potassium tetratungstate (K₂W₄O₁₃) [P6, #168] was studied in DFT (LDA), where its cell volume V (Z = 3) equals 795.7 Å³. Within DFT (PBEsol), Zn₂SnTl₂Te₄ [C2/m, #12] is found to have a cell volume V (18 atoms) of 543.3 Å³. Within DFT (r2SCAN), ordered CsLiS₀.₅Se₀.₅ [P4mm, #99] is found to have a cell volume V (6 atoms) of 165.5 Å³. hcp Fe [P63/mmc] was studied in DFT (r2SCAN), where its cell volume V (2 atoms) equals 24.34 Å³. Pd₂CoNb₃Ge₃ [Amm2, #38] was studied in DFT (PBE), where its cell volume V (Z = 2) equals 279.6 Å³. Zn₅Se₄Te [R3m, #160] was studied in Stillinger-Weber (force field), where its cell volume V (hexagonal axes) equals 720.6 Å³ and its number of formula units Z equals 3. Within r²SCAN+rVV10, Pb3Bi2Se2S4 [R-3m] is found to have a cell volume V (hexagonal axes, Z = 3) of 892.0 Å³. Within DFT (r2SCAN), LiBeAs [P4/nmm] is found to have a cell volume V (6 atoms) of 87.41 Å³ and a volume per atom of 14.57 Å³. Ta2NbN3 [R32] was studied in SevenNet-l3i5 (machine-learned potential), where its cell volume V (hexagonal axes) equals 198.1 Å³ and its number of formula units Z equals 3. Within DFT (r2SCAN), cupric sulfide (CuS) [P6₃mc, #186] is found to have a cell volume V (4 atoms) of 68.92 Å³. Within DFT (r2SCAN), Al₄PdSr [Cmcm, #63] is found to have a cell volume V (Z = 4) of 475.2 Å³. AlMn₂V [I4/mmm, #139] was studied in DFT (r2SCAN) (remark: doubtful), where its cell volume V (Z = 2) equals 111.0 Å³ and its volume per atom equals 13.88 Å³.